First-principles data

| compound | space group | functional | result |
|---|---|---|---|
| monoclinic NiW$_{2}$O$_{7}$ | C2/c | r²SCAN+U+rVV10 | volume of the unit cell 446.8 Å³; number of formula units Z 4; volume per atom 11.17 Å³ |
| tetragonal Ge$_{2}$Sn | P4/nmm | DFT (LDA) | volume of the unit cell (6 atoms) 126.5 Å³ |
| cubic NbPtCu$_{4}$ | F$\bar{4}$3m | DFT (PBEsol) | volume of the unit cell (24 atoms) 304.4 Å³; volume per atom 12.68 Å³ |
| tetragonal Sr$_{2}$ZrTiO$_{6}$ | P4/m | DFT (PBEsol) | volume of the unit cell 128.3 Å³; number of atoms in the cell 10 |
| galena (PbS) | Fm-3m | PET-MAD-S 1.6 (machine-learned potential) | volume of the unit cell (8 atoms) 214.2 Å³ |
| orthorhombic Rb$_{3}$ClIBr | Imm2 | MS1 | volume of the unit cell (12 atoms) 532.7 Å³ |
| monoclinic Sc$_{2}$InN$_{3}$ | C2/m | PET-OMat-S (machine-learned potential) | volume of the unit cell 288.7 Å³; number of formula units Z 4 |
| CdO | R3m | DFT (LDA) | volume of the unit cell (hexagonal axes) 277.2 Å³; number of atoms in the cell 18; volume per atom 15.40 Å³ |
| tetragonal In$_{2}$SnS | I$\bar{4}$2d | DFT (PBEsol) | volume of the unit cell (Z = 4) 488.3 Å³ |
| orthorhombic BaHgSe$_{2}$ | Amm2 | r²SCAN+D3(BJ)+SOC | volume of the unit cell 497.3 Å³; number of atoms in the cell 16; volume per atom 31.08 Å³ |
| orthorhombic Lu$_{2}$S$_{3}$ | Pnma | r²SCAN+D3(BJ) | volume of the unit cell 399.5 Å³; number of atoms in the cell 20; volume per atom 19.98 Å³ |
| trigonal ordered In$_{0.5}$Al$_{0.5}$N | P3m1 | DFT (PBE) | volume of the unit cell (4 atoms) 53.02 Å³; volume per atom 13.26 Å³ |
| trigonal SbBP$_{2}$ | P3m1 | DFT (PBE) | volume of the unit cell 80.73 Å³; number of atoms in the cell 4 |
| BiSbO4 | P1 | DFT (r2SCAN) | volume of the unit cell (12 atoms) 162.9 Å³ |
| monoclinic In$_{5}$AlN$_{4}$As$_{2}$ | Cm | PET-MAD-S 1.6 (machine-learned potential) | volume of the unit cell (24 atoms) 432.1 Å³ |
| orthorhombic Sr$_{6}$Mg$_{2}$In | Fmmm | DFT (r2SCAN) | volume of the unit cell 1524 Å³; number of atoms in the cell 36; volume per atom 42.34 Å³ |
| cubic WCr$_{6}$Pt | Pm$\bar{3}$ | DFT (r2SCAN) | volume of the unit cell (8 atoms) 110.9 Å³ |
| tetragonal CaFePN | P4/nmm | r²SCAN+rVV10 | volume of the unit cell (Z = 2) 105.6 Å³ |
| orthorhombic PbCuCrS$_{3}$ | Cmcm | r²SCAN+rVV10 | volume of the unit cell (24 atoms) 439.2 Å³ |
| monoclinic Cs$_{3}$YBi$_{2}$Se$_{6}$ | C2/m | r²SCAN+rVV10 | volume of the unit cell (24 atoms) 793.2 Å³ |
| MgAg2Sb | I4/mmm | DFT (r2SCAN) | volume of the unit cell 160.0 Å³; number of formula units Z 2 |
| hexagonal YAuGe | P6$_{3}$mc | DFT (r2SCAN) | volume of the unit cell (6 atoms) 125.6 Å³ |
| orthorhombic MnCoSi | - | DFT (r2SCAN) | volume of the unit cell (12 atoms) 144.0 Å³ |
| trigonal Hf$_{4}$Au$_{3}$AlN$_{2}$ | P$\bar{3}$m1 | DFT (r2SCAN) | volume of the unit cell 325.6 Å³; number of atoms in the cell 20 |
| KRbMn2F6 | Fm-3m | CHGNet 0.3.0+D3(BJ) (machine-learned potential) | volume of the unit cell 616.3 Å³; number of formula units Z 4 |
| monoclinic Cs$_{2}$Ac$_{2}$Se$_{3}$S | Pm | PET-OMat-S (machine-learned potential) | volume of the unit cell 307.3 Å³; number of formula units Z 1 |
| orthorhombic P$_{2}$O$_{3}$ | Pccn | DFT (PBE) | volume of the unit cell (Z = 4) 306.2 Å³ |
| rhombohedral WMoGe | R3m | DFT (r2SCAN) | volume of the unit cell (hexagonal axes) 142.9 Å³; number of atoms in the cell 9; volume per atom 15.88 Å³ |
| hexagonal ScNi$_{2}$Ge | P6$_{3}$/mmc | DFT (r2SCAN) | volume of the unit cell 112.9 Å³; number of formula units Z 2 |
| tetragonal TiNiCu$_{2}$ | P4/nmm | DFT (r2SCAN) | volume of the unit cell (Z = 2) 99.28 Å³; volume per atom 12.41 Å³ |
| cubic ZrFeBi | F$\bar{4}$3m | DFT (PBEsol) | volume of the unit cell (12 atoms) 238.6 Å³ |
| tetragonal Sn$_{2}$Ge$_{2}$Se$_{3}$Te | P4/mmm | DFT (PBEsol) | volume of the unit cell 201.4 Å³; number of formula units Z 1; volume per atom 25.17 Å³ |